Calculated properties

formula & space group & method & contrast of the reflectance between polarisations at 633 nm [points] & mean ε2 of the transitions between bands from 800 to 2500 nm & mean absorption of a small sphere in water from 700 to 1350 nm [μm² per μm³] & mean absorption of a small sphere in water from 400 to 700 nm [μm² per μm³] \\
\hline
Mg3Zr12N16 & R-3m & DFT-r2SCAN & 22 & 9.7 & 6.1 & 12.3 \\